First-principles data

Tl4SnSe4 in P21/c was studied in r2SCAN+rVV10, where its CBM effective mass equals 0.72 mₑ.
dipotassium rhodizonate (C3KO3) was studied in r2SCAN, where its CBM effective mass equals 4.90 mₑ.
Within r2SCAN+U, magnesium ferrite in C2/m, #12 is found to have a CBM effective mass of 12.00 mₑ.
Within r2SCAN+rVV10, C10H16CoN2O4S4 in P21/c is found to have a CBM effective mass of 23.00 mₑ.
Au2CuF8 in P2_1/c, #14 was studied in r2SCAN, where its CBM effective mass equals 10.00 mₑ.
C28H34CdN6O10 in P-1, #2 was studied in r2SCAN+rVV10, where its CBM effective mass equals 23.00 mₑ.
Within r2SCAN, monoclinic Ga2S3 in Cc (+3.6% biaxial strain in the (001) plane, other dimensions held) is found to have a CBM effective mass of 0.30 mₑ.
Mn3Sc3Se8 in R-3m, #166 was studied in r2SCAN, where its CBM effective mass equals 1.30 mₑ.
Bi2NiSnO6 in P21/c was studied in r2SCAN+U, where its CBM effective mass equals 1.70 mₑ.
Within r2SCAN+rVV10, O2Pa2S2Se in R-3m, #166 is found to have a CBM effective mass of 4.50 mₑ.
Within TASK, cubic perovskite lanthanum aluminium oxide is found to have a CBM effective mass of 0.59 mₑ.
ordered InP0.5As0.5 in P2_1/m, #11 was studied in r2SCAN (remark: doubtful), where its CBM effective mass equals 0.06 mₑ.
Within HISS, a 2D sheet of ordered W0.5Mo0.5S1.5Se0.5 is found to have a CBM effective mass of 0.33 mₑ.
AgCl5KZn in C2/c, #15 was studied in r2SCAN+rVV10, where its CBM effective mass equals 0.82 mₑ.
Al5As7Ga2 in R3m, #160 was studied in r2SCAN (remark: doubtful), where its CBM effective mass equals 0.34 mₑ.
Within PBEsol, AsLi5O5 in C2/m, #12 is found to have a CBM effective mass of 0.60 mₑ.
Cs2HfSc2Se6 in C2/m, #12 was studied in r2SCAN+rVV10, where its CBM effective mass equals 0.70 mₑ.
Within r2SCAN+rVV10, C13H9N3O5 in P21 is found to have a CBM effective mass of 6.60 mₑ.
BiF6In in R-3, #148 was studied in r2SCAN, where its CBM effective mass equals 0.73 mₑ.
C9H5Cl2NO in P2/c, #13 was studied in r2SCAN+rVV10, where its CBM effective mass equals 6.70 mₑ.
Within r2SCAN+U, Fr2NaUCl6 in Fm-3m is found to have a CBM effective mass of 0.65 mₑ.
Within r2SCAN, FeSe2 in Pa-3 is found to have a CBM effective mass of 0.36 mₑ.
Ba2FeTiO6 in Fm-3m was studied in r2SCAN+U, where its CBM effective mass equals 2.00 mₑ.
Within r2SCAN, BaBiAsB2O7 in R3 is found to have a CBM effective mass of 0.73 mₑ.